DFT results

formula, symmetry, functional, isochoric specific heat at 298 K [J/(g K)]
Sr5CaTe6, C2/m, r²SCAN+rVV10, 0.235
CaAl2Sb2O7, #155, DFT-r2SCAN, 0.487
TiNbO4, #12, r²SCAN+U, 0.552
In4Sn3O12, #1, DFT-r2SCAN, 0.364
Cd2GeSiP4, #82, DFT-r2SCAN, 0.387
Mg2ZnAs2, #156, DFT-r2SCAN, 0.443
Na3HoCl6, P21/c, r²SCAN+rVV10, 0.532
MnSn(PO4)2, #11, r²SCAN+U, 0.542